Simulation summary

At the r2SCAN+rVV10 level, C20H36Cl2CuN12O8 (space group P-1, triclinic) shows an electron DOS effective mass of 7.6 m0, a conduction-band effective DOS at 300 K of 5.3e+20 cm⁻³, a CB1–CB2 separation within the CBM spin channel of 0.40 eV, an energy of the opposite-spin conduction band minimum above the CBM of 0.44 eV, a hole mass of 9.2 m0 and a mh* (DOS) of 6.3 m0.

According to LDA, a neutral Al-on-Cr antisite defect in CrAl (space group Imma, orthorhombic) (cell size N_atoms = 36) (remark: doubtful) has a DOS near EF (about ±0.4 eV) of 0.805 states/eV per atom, a DOS spin polarization near EF of -4.52 %, a net spin magnetisation per cell of 1.795 Bohr magnetons and a max. atomic spin moment ms of 1.444 Bohr magnetons.

According to r2SCAN, WNi2Rh (space group I-4m2, tetragonal) has a volume per atom of 12.5 Å3/atom.

At the r2SCAN level, Sc6PdAl3 (space group P2_1/m, monoclinic) shows a Pd local moment of 0.06 Bohr magnetons.